DFT results

| crystal | space group | theory | result |
|---|---|---|---|
| infinite-layer CuO2Sr | P4/mmm | r²SCAN | shortest Cu–O bond length 1.95 angstrom; shortest Sr–O bond length 2.61 angstrom |
| In3Nb2Ti4 | C2/m | r²SCAN | nearest-neighbour spacing d(Nb–Nb) 2.76 angstrom; nearest-neighbour spacing d(Ti–Ti) 2.81 angstrom; shortest Ti–In bond length 2.89 angstrom |
| Ru2Ta2Zr | Cmcm | r²SCAN | shortest Ta–Ru bond length 2.68 angstrom; shortest Zr–Ru bond length 2.78 angstrom; nearest-neighbour spacing d(Ta–Ta) 2.79 angstrom |
| AgNbSe2 | P63/mmc | r²SCAN | shortest Ag–Se bond length 2.51 angstrom; shortest Nb–Se bond length 2.59 angstrom |